First-principles data

KZnAlAs2 in P3m1 by r2SCAN+rVV10 => magnetic moment per formula unit 0.00 μB
Co3Ag in Imm2 by PBEsol (remark: another spin order may be lower) => magnetic moment per formula unit 4.88 μB